Simulation summary

Formula, Space group, Theory, Result
Nb3Mo5, "C2, No. 5", HSEsol, conventional cell volume 253.9 Å³; number of atoms in the cell 16
La2ScAlO6, "C2/m, No. 12", SevenNet-l3i5 (machine-learned potential), conventional cell volume 246.9 Å³; number of formula units Z 2
TaW, "Cmmm, No. 65", r²SCAN, conventional cell volume (4 atoms) 67.39 Å³
Ta3Hf5Si8, "Pmm2, No. 25", GGA-PBE, conventional cell volume 274.9 Å³; number of atoms in the cell 16
Y2Sc3Al2N7, "Imm2, No. 44", GGA-PBE, conventional cell volume (28 atoms) 327.8 Å³; volume per atom 11.71 Å³
CrPt2, "Cmcm, No. 63", r²SCAN, conventional cell volume (12 atoms) 178.7 Å³
ZrTeHBr, "R3m, No. 160", HSE06+D3, "conventional cell volume (hexagonal axes, 12 atoms) 254.2 Å³"
Ca2VO4Cl, "Pbcm, No. 57", r²SCAN, conventional cell volume 495.0 Å³; number of formula units Z 4; volume per atom 15.47 Å³